Computed values

With r²SCAN, we obtain for In1 O1 Sc2 Y1 (space group P4/mmm) an unscreened Drude plasma frequency ħω_p of 3.62 eV, a lowest of the three principal unscreened plasma energies of 3.57 eV, a lowest plasmon energy of 8.88 eV, a −ε_1/ε_2 at 633 nm of 0.14, an opaque-surface solar absorptance α_sol of 49 % and a fraction of daylight transmitted by a 10-nm-thick film of 25 %.
With r2SCAN+rVV10, we obtain for La1 Te4 Y2 (space group Cmcm) an unscreened Drude plasma frequency ħω_p of 2.08 eV, a lowest of the three principal unscreened plasma energies of 1.49 eV, a lowest plasmon energy of 15.45 eV, an opaque-surface solar absorptance α_sol of 72 %, a fraction of daylight transmitted by a 10-nm-thick film of 75 % and a width of the energy range where the principal components of Re ε differ in sign of 0.00 eV.
With r²SCAN, we obtain for cubic perovskite barium bismuth oxide an unscreened Drude plasma frequency ħω_p of 4.06 eV, a lowest plasmon energy of 1.80 eV, an interband transition threshold of 2.73 eV, a width of the transparent region above the plasmon frequency of 0.93 eV, an opaque-surface solar absorptance α_sol of 51 % and a fraction of daylight transmitted by a 10-nm-thick film of 96 %.
With r²SCAN, we obtain for TaRu3 (space group I4/mmm) an unscreened Drude plasma frequency ħω_p of 6.06 eV, a lowest of the three principal unscreened plasma energies of 5.29 eV, a lowest plasmon energy of 10.63 eV, a −ε_1/ε_2 at 633 nm of 0.13, an opaque-surface solar absorptance α_sol of 30 % and a fraction of daylight transmitted by a 10-nm-thick film of 12 %.
Calculations on Sr2PtAg2 (space group Cmcm) with r²SCAN yield an unscreened Drude plasma frequency ħω_p of 4.02 eV, a lowest of the three principal unscreened plasma energies of 3.34 eV, a lowest plasmon energy of 6.67 eV, a −ε_1/ε_2 at 633 nm of 0.40, an opaque-surface solar absorptance α_sol of 47 % and a fraction of daylight transmitted by a 10-nm-thick film of 46 %.
With r²SCAN, we obtain for Mg2Ga2Al (space group P4/mbm) an unscreened Drude plasma frequency ħω_p of 7.47 eV, a lowest of the three principal unscreened plasma energies of 7.23 eV, a lowest plasmon energy of 13.55 eV, a −ε_1/ε_2 at 633 nm of 0.33, an opaque-surface solar absorptance α_sol of 24 % and a fraction of daylight transmitted by a 10-nm-thick film of 11 %.
Calculations on Cu2 Ge1 Pd1 S4 (space group I-42m) with r²SCAN yield an unscreened Drude plasma frequency ħω_p of 2.24 eV, a lowest of the three principal unscreened plasma energies of 1.85 eV, a lowest plasmon energy of 19.01 eV, an opaque-surface solar absorptance α_sol of 64 %, a fraction of daylight transmitted by a 10-nm-thick film of 65 % and a width of the energy range where the principal components of Re ε differ in sign of 0.00 eV.
With r²SCAN, we obtain for Mg3Ga8 (space group C2/m) an unscreened Drude plasma frequency ħω_p of 7.44 eV, a lowest of the three principal unscreened plasma energies of 6.95 eV, a lowest plasmon energy of 13.58 eV, a −ε_1/ε_2 at 633 nm of 1.1, an opaque-surface solar absorptance α_sol of 17 % and a fraction of daylight transmitted by a 10-nm-thick film of 10 %.
Calculations on YMn4B (space group P6/mmm) with r²SCAN yield an unscreened Drude plasma frequency ħω_p of 2.48 eV, a lowest of the three principal unscreened plasma energies of 1.32 eV, a lowest plasmon energy of 14.45 eV, an opaque-surface solar absorptance α_sol of 46 %, a fraction of daylight transmitted by a 10-nm-thick film of 26 % and a width of the energy range where the principal components of Re ε differ in sign of 0.00 eV.
With r²SCAN, we obtain for Fe1 Ga1 Ni1 V1 (space group F-43m) an unscreened Drude plasma frequency ħω_p of 3.21 eV, a lowest of the three principal unscreened plasma energies of 3.13 eV, a lowest plasmon energy of 16.50 eV, an opaque-surface solar absorptance α_sol of 43 %, a fraction of daylight transmitted by a 10-nm-thick film of 15 % and an average interband ε₂ between 800 and 2500 nm of 31.
With r²SCAN, we obtain for Al3 Ca1 Ge1 (space group I4mm) an unscreened Drude plasma frequency ħω_p of 5.44 eV, a lowest of the three principal unscreened plasma energies of 4.48 eV, a lowest plasmon energy of 14.00 eV, an opaque-surface solar absorptance α_sol of 40 %, a fraction of daylight transmitted by a 10-nm-thick film of 17 % and a width of the energy range where the principal components of Re ε differ in sign of 0.00 eV.
Calculations on BaMgAg2Zn2 (space group P-3m1) with r²SCAN yield an unscreened Drude plasma frequency ħω_p of 5.18 eV, a lowest of the three principal unscreened plasma energies of 2.56 eV, a lowest plasmon energy of 8.34 eV, a −ε_1/ε_2 at 633 nm of 0.86, an opaque-surface solar absorptance α_sol of 32 % and a fraction of daylight transmitted by a 10-nm-thick film of 36 %.